DFT results

| formula | space group | functional | result |
|---|---|---|---|
| AuCu₃As₂ | P4̄m2 | MACE-MPA-0 (machine-learned potential) | cell volume V 94.40 Å³; number of atoms in the cell 6 |
| LiCuO | I4/mmm | rev-vdW-DF2 | cell volume V 274.8 Å³; number of atoms in the cell 24; volume per atom 11.45 Å³ |
| MgSnCoF₆ | P312 | HSE | cell volume V (Z = 1) 126.8 Å³; volume per atom 14.09 Å³ |
| La₂Mn₂Si₂N | C2/m | r²SCAN | cell volume V (Z = 2) 262.8 Å³ |
| PbZnTe2 | R-3m | DFT-LDA | cell volume V (hexagonal axes, 12 atoms) 329.2 Å³; volume per atom 27.43 Å³ |
| RbHgAs | P6₃/mmc | HSEsol | cell volume V 188.9 Å³; number of atoms in the cell 6; volume per atom 31.48 Å³ |
| C₈H₇BrO₂ | P1̄ | r2SCAN+D3(BJ) | cell volume V (Z = 2) 374.5 Å³ |
| ScFeSi | Pnma | r²SCAN | cell volume V (12 atoms) 184.6 Å³ |
| LiIn₂Al₂Sb₃Te₂ | I4̄m2 | r2SCAN+rVV10 | cell volume V (Z = 2) 629.0 Å³ |
| Ag3PO4 | P-43n | vdW-DF-cx | cell volume V 215.5 Å³; number of formula units Z 2 |
| K₂Zn(N₃)N | Pbam | r2SCAN+rVV10 | cell volume V 1032 Å³; number of atoms in the cell 56 |
| Ir4As4Te3Se | R3 | HSE | cell volume V (hexagonal axes) 686.2 Å³; number of formula units Z 3 |